Computed values

## bismuth scandium selenide (BiScSe) (P4/nmm)
r2SCAN+rVV10 results
wavelength at the reflectance minimum: 390 nm
dip reflectivity R_dip: 30 %